Fe(SCN)2 in C2/m by r2SCAN+rVV10 => E above hull 365 meV/atom, atomisation energy per atom 5.05 eV/atom, mass density 2.49 g/cm^3
Mn8O13F3 in Pm by r2SCAN+U => E above hull 32 meV/atom, mass density 4.86 g/cm^3